{"compound": "amorphous Ga74Al26 oxide", "method": "r2SCAN+rVV10", "remark": "a learned potential made the glass; this method failed its lab check; its conductivities tend to be low", "κ_AF at 600 K [W m-1 K-1]": 1.12}
{"compound": "melt-quenched amorphous Ta0.76Ti0.14Si0.1O2.38", "method": "r2SCAN+rVV10", "remark": "a learned potential made the glass; this method failed its lab check; its conductivities tend to be low", "κ_AF at 600 K [W m-1 K-1]": 0.823}